Calculated properties

Formula  Symmetry  System  Method  Remark  Formation energy with Fermi level in mid gap [eV]
MgPSeS2  C2/m  P vacancy, in the growth that favours it most  r2SCAN+rVV10 with HSE06 band edges  -  2.47
beta-thallium(I) tellurite  -  O self-interstitial (O<sub>i</sub>), at the allowed chemical potentials that minimize its formation energy  r2SCAN+rVV10 with HSE06 band edges  further charges may be stable  1.12
ordered Mg<sub>0.5</sub>Zn<sub>0.5</sub>Te<sub>0.5</sub>Se<sub>0.5</sub>  R3m  vacancy on the Mg sublattice (VMg), at the allowed chemical potentials that minimize its formation energy  r2SCAN+rVV10 with HSE06 band edges  further charges may be stable  0.81
Zn3InGaO6  R3m  Al on Zn's site, site 3a at 0 0 0.12, in the growth that favours it most  r2SCAN with HSE06 band edges  further charges may be stable  -1.06
ZrK<sub>2</sub>Si<sub>3</sub>O<sub>9</sub>  P6<sub>3</sub>/m  Al substituting for Si (AlSi), at the allowed chemical potentials that minimize its formation energy  r2SCAN with HSE06 band edges  further charges may be stable  0.35
stibioclaudetite (SbAsO<sub>3</sub>)  -  vacancy on the Sb sublattice (VSb), at the allowed chemical potentials that minimize its formation energy  r2SCAN+rVV10 with HSE06 band edges  further charges may be stable  3.62
monoclinic tin niobate  C2/c  Tb replacing Sn, in the growth that favours it most  r2SCAN with HSE06 band edges  further charges may be stable  0.60
Ti<sub>3</sub>Mg<sub>2</sub>O<sub>8</sub>  P6<sub>3</sub>mc  Ti self-interstitial (Ti<sub>i</sub>), at the allowed chemical potentials that minimize its formation energy  r2SCAN with HSE06 band edges  further charges may be stable  -6.26
CuBO<sub>2</sub>  I-42d  Ni substituting for Cu (NiCu), at the allowed chemical potentials that minimize its formation energy  r2SCAN with HSE06 band edges  -  0.78
alpha-W<sub>2</sub>La<sub>2</sub>O<sub>9</sub>  -  Zr substituting for La (ZrLa), most favourable growth environment for this defect, position 2i, (x, y, z) = (0.34, 0.85, 0.74)  r2SCAN with HSE06 band edges  further charges may be stable  0.16
Sr-hardystonite (distrontium zinc disilicate)  -  Al substituting for Zn (AlZn), at the allowed chemical potentials that minimize its formation energy  r2SCAN with HSE06 band edges  -  -0.85
CuYTeS  P2<sub>1</sub>/c  F substituting for Te (FTe), at the allowed chemical potentials that minimize its formation energy  r2SCAN with HSE06 band edges  -  2.31
CuSrSeF  P4/nmm  antisite Se on the F sublattice (SeF), at the allowed chemical potentials that minimize its formation energy  r2SCAN with HSE06 band edges  -  2.61
Y<sub>2</sub>S<sub>3</sub> (yttrium sesquisulfide)  Pnma  Cl substituting for S (ClS), 4c position, (x, y, z) = (0.27, 0.25, 0.19), growth chemical potentials minimizing the defect's E<sub>form</sub>  r2SCAN with HSE06 band edges  Its formation energy is below zero at every Fermi level, so either the crystal takes up this defect in bulk, or a competing phase that would limit it isn't listed  -0.98
Ag<sub>2</sub>PO<sub>3</sub>F (silver fluorophosphate)  C2/c  vacancy on the F sublattice (VF), at the allowed chemical potentials that minimize its formation energy  r2SCAN with HSE06 band edges  -  1.96
CuBaSi<sub>2</sub>P<sub>3</sub>  P2<sub>1</sub>/m  N substituting for P (NP), 4f site at (0.38, 0.55, 0.25), at the chemical potential limit giving the lowest defect formation energy  r2SCAN with HSE06 band edges  -  1.93
Ca2B6O11  P21/c  interstitial O, in the growth that favours it most  r2SCAN with HSE06 band edges  further charges may be stable  1.22
ordered ZnTe<sub>0.5</sub>Se<sub>0.5</sub>  R3m  N substituting for Te (NTe), at the allowed chemical potentials that minimize its formation energy  r2SCAN+rVV10 with HSE06 band edges  -  1.42
BaZnCO<sub>3</sub>F<sub>2</sub>  P6<sub>3</sub>/m  K substituting for Ba (KBa), at the allowed chemical potentials that minimize its formation energy  r2SCAN with HSE06 band edges  further charges may be stable  -0.51
In<sub>2</sub>ZnTe<sub>3</sub>Se  P1  vacancy on the In sublattice (VIn), Wyckoff site 1a, (x, y, z) = (0.48, 0.52, 1.0), atomic chemical potentials minimizing the defect formation energy  r2SCAN+rVV10 with HSE06 band edges  -  1.92
Ca2BiVO6  Cmc21  Li on Ca's site, in the growth that favours it most  r2SCAN with HSE06 band edges  further charges may be stable  0.24
ZnTiF<sub>6</sub> (zinc fluorotitanate)  R-3  F self-interstitial (F<sub>i</sub>), at the allowed chemical potentials that minimize its formation energy  r2SCAN with HSE06 band edges  -  1.41
BiPO<sub>4</sub> (bismuth(III) phosphate)  P2<sub>1</sub>/m  vacancy on the Bi sublattice (VBi), at the allowed chemical potentials that minimize its formation energy  r2SCAN with HSE06 band edges  -  1.72
Ruddlesden-Popper Ba2ZrO4  I4/mmm  La on Ba's site, in the growth that favours it most  r2SCAN with HSE06 band edges  further charges may be stable  -1.28
clinoenstatite (magnesium metasilicate)  P2<sub>1</sub>/c  vacancy on the Mg sublattice (VMg), 4e site at (0.24, 0.01, 0.46), most favorable growth conditions for the defect  r2SCAN with HSE06 band edges  -  1.32
Al4Sb3As  P-43m  interstitial As, in the growth that favours it most  r2SCAN+rVV10 with HSE06 band edges  further charges may be stable  3.23
InAsS<sub>3</sub>  Pnma  H at an interstitial site (H<sub>i</sub>), at the allowed chemical potentials that minimize its formation energy  r2SCAN+rVV10 with HSE06 band edges  further charges may be stable  0.31
Ruddlesden-Popper Sr2TiO4  I4/mmm  interstitial O, in the growth that favours it most  r2SCAN with HSE06 band edges  -  1.90
AlCdAsSe  R3m  F substituting for Se (FSe), at the allowed chemical potentials that minimize its formation energy  r2SCAN+rVV10 with HSE06 band edges  -  1.39
ScY<sub>3</sub>O<sub>6</sub>  Cmc2<sub>1</sub>  antisite Sc on the Y sublattice (ScY), 8b site (0.2, 0.39, 0.05), under growth conditions most favorable to the defect  r2SCAN with HSE06 band edges  further charges may be stable  0.31
ordered CuInSe<sub>1.5</sub>S<sub>0.5</sub>  C2  Mg substituting for Cu (MgCu), at the allowed chemical potentials that minimize its formation energy  r2SCAN with HSE06 band edges  further charges may be stable  0.22
Al<sub>2</sub>BiS<sub>4</sub>  P4/nnc  Br substituting for S (BrS), at the allowed chemical potentials that minimize its formation energy  r2SCAN with HSE06 band edges  -  0.72